Calculated properties

C10H8N2O4 in C2/c by r²SCAN+rVV10 → hole eff. mass (5° from [10−1]) 3.7 m_0, hole eff. mass (21° from [101]) 13 m_0, effective hole mass parallel to b 23 m_0
CuGa3Sr in Cmcm by r2SCAN → N_4d(E_F) of Sr in states/(eV·Sr atom) 0.36, N_3d(E_F) of Cu in states/(eV·Cu atom) 0.098, N_4s(E_F) of Ga in states/(eV·Ga atom) 0.053, N_4p(E_F) of Ga in states/(eV·Ga atom) 0.32
MoO9Sr3Y2 in P-3m1 by revTPSS → direction-averaged hole mass m_h (harmonic mean) 1.288 m_0
Y3Si5 deposited on GaAs(001) by r²SCAN with HSE06 band edges (remark: this method failed a lab check: a barrier's change between two contacts on one III–V crystal; this method failed a lab check: a barrier's change between two nitrides or other such compounds on Si or Ge) → Schottky barrier to the conduction band 0.38 eV, Schottky barrier to the valence band 0.85 eV
In3S6Zr in P21/m by HSE06 → bandgap calculated with spin–orbit coupling (SOC) 0.00 eV
I4/mcm CuAl2(101) on Fm-3m NiO(100) by r²SCAN+rVV10 with HSE06 band edges (remark: this method failed a lab check: a barrier's change between two metals on one substrate) → Schottky barrier to the conduction band 2.29 eV, Schottky barrier to the valence band 2.34 eV
AlAsTe2 in R3m by PBEsol → lowest optical phonon frequency at Γ (imaginary shown as negative) 47.63 cm⁻¹
ZnGeP2(100) (I-42d)/WO3(001) (P4/nmm) junction by r²SCAN+rVV10 with HSE06 band edges → valence band offset of ZnGeP2 with respect to WO3 1.10 eV, conduction band offset of ZnGeP2 with respect to WO3 1.30 eV